- triclinic AlGa3TeSeS2 (space group P1), P1 ordered phase, 0% dissimilar pairs: LDA (remark: doubtful: it includes the strain energy of another functional's geometry) ΔE vs. Cm order 28.28 meV/atom